Cs2ReF7 (space group C2/c) by r²SCAN → separation of the two highest valence bands in the VBM spin channel 0.00 eV, separation of the valence-band edges of the two spin channels 2.53 eV
PdAu5Ga4 (space group C2/m) by r²SCAN → unscreened plasma frequency 5.74 eV, rms Fermi velocity ⟨v_F²⟩^(1/2) 7.89 ×10⁵ m/s, interconnect figure of merit ρλ 12.8 ×10⁻¹⁶ Ω m², minimum plasma frequency 5.14 eV, highest plasma frequency ω_p in any direction 6.16 eV, ρλ product along the best axis 11.5 ×10⁻¹⁶ Ω m²
MgAg8Ga2 (space group C2/m) by r²SCAN → formation energy -0.04 eV/atom
KRaCuF6 (space group P312) by r2SCAN shifted to the HSE06 gap → direct absorption onset at α = 1 μm⁻¹ 4.29 eV, computed onset energy in excess of the band gap E_g 0.01 eV, direct absorption onset at α = 10 μm⁻¹ 4.29 eV, α_direct at λ = 589 nm 0.00 per μm, ideal PCE at 0.5 μm absorber thickness (direct transitions only) 0.0 %
CaBi2ZrO6 (space group R3) by r2SCAN0 → computed min. direct gap 5.439 eV
Pm-3m NiAl(110) on Pnnm RuSb2(010) by r2SCAN+rVV10 with HSE06 band edges (remark: this method failed a lab check: a barrier's change between two metals on one substrate) → φ_Bn -0.09 eV, φ_Bp 0.61 eV
Li2W(PO4)2 (space group P21/c) by r2SCAN+U → computed band gap E_g 2.12 eV
MnOsAl4 (space group P4/mmm) by Meep, on r2SCAN → contrast of the reticle's dense line/space pattern 92.1 %, mask-induced best-focus difference between two pitches 7.1 nm
Sc4Al2O (space group I4/mmm) by r2SCAN+rVV10 → work of adhesion to Al(111) (r2SCAN+rVV10) 2.11 J m-2, excess energy per unit area of the interface with aluminum (111) at the r²SCAN+rVV10 level -0.08 J m-2, r2SCAN+rVV10 wetting ratio with Al(111) 0.963
CoGeNS2 (space group Pmm2) by r2SCAN+rVV10 → crystal density 4.56 g cm⁻³, formation energy ΔE_cp relative to the most competing phases 146 meV/atom, cohesive energy 4.27 eV/atom, electronic DOS g(E_F) 0.25 per eV per atom
nickel monotelluride (NiTe), nanosheet, untwisted bilayer, Te over a subsurface Te site of the other layer by vdW-DF2 → mean density of states in a window of roughly ±0.2 eV centred on E_F 0.993 states/eV per atom, bilayer E_bind per unit area 0.388 J m-2
Rb6Si2O7 (space group P21/c) by r²SCAN → highest polar longitudinal optical phonon frequency 969 cm⁻¹
amorphous Si67Sr16Ta10Ti7 oxynitride with 23% N by a learned potential → density (d) 3.514 g cm⁻³, number density of atoms 70.731 atoms/nm³, ⟨CN_cation⟩ 4.638
(001)-oriented TaRhGe surface (space group Pnma), Rh-terminated, with Ge beneath by r²SCAN → specific surface energy 2.35 J m-2
Ti2AgAl3 (space group Cmmm), (010) biaxial strain, ε = -0.75% by r²SCAN → atomic volume 15.9 Å³/atom
Ti6Zn2CN (space group Fm-3m) by r²SCAN → bulk elastic modulus 167 GPa
BaRh6SiSb3 (space group P-6m2) by r²SCAN → imaginary part of the interband dielectric function at 3 eV 13, imaginary part of the interband dielectric function at 5 eV 7.1
C26H32F2S2 (space group P-1) by r2SCAN+rVV10 → elastic constant C45 1.7 GPa, elastic constant C46 -0.2 GPa, elastic constant C56 -2.3 GPa
alpha-quartz germanium oxide (space group P3121), P incorporated on the Ge sublattice adjacent to an O vacancy defect (P_Ge–Vac_O) by r²SCAN (remark: P_Ge–v_O(+3) has rearranged away from the named sites; P_Ge–v_O(+3) may not be converged) → pair binding energy ((P_Ge-Vac_O)••• formed from P_Ge• + Vac_O••, positive = bound) -0.95 eV
RaPtCl6 (space group R-3m), (0001) biaxial strain, ε = -0.75% by PET-MAD-S 1.6 (machine-learned potential) → atomic volume 27.0 Å³/atom
AsTeCl (space group P3m1), evaluated at temperature T = 300 K by r2SCAN+rVV10 → size of cubic forces relative to harmonic forces in per cent for classical thermal motion 17, percentage of the inverse lifetime of heat-carrying phonons due to four-phonon collisions 9, Wigner coherence term as a percentage of total κ_L 4
Cs3Sr2PaS6 (space group C2/m) by r2SCAN+rVV10 → electric field gradient (EFG) V_zz at strontium nuclei 3.33 ×10²¹ V/m², EFG asymmetry parameter η at the Sr site 0.18, abs(C_Q) for Sr 24.6 MHz, highest pure quadrupole resonance frequency of strontium 4.08 MHz, electric field gradient (EFG) V_zz at protactinium nuclei 6.48 ×10²¹ V/m², EFG asymmetry parameter η at the Pa site 0.30
HfPt2S4Se2 (space group P-3m1) by rVV10 → formation energy -0.82 eV/atom
MgHfGa6 (space group P4/mmm) by r²SCAN → ħω_p (intraband, unscreened) 6.25 eV, lowest unscreened intraband plasma energy over electric-field directions 6.18 eV, lowest plasmon energy 14.45 eV, −ε′/ε″ (633 nm) 0.65, solar-weighted absorptance of an optically thick sample 24 %, fraction of daylight transmitted by a 10-nm-thick film 12 %